Computed values

crystal & symmetry & method & result \\
\hline
monoclinic GeTaF$_7$ & P2$_1$, #4 & r2SCAN+rVV10 & unit cell volume (Z = 2) 234.7 Å³; volume per atom 13.04 Å³ \\
Sr3MgCdAs2Se2 & P63mc & r2SCAN+rVV10 & unit cell volume 496.4 Å³; number of formula units Z 2 \\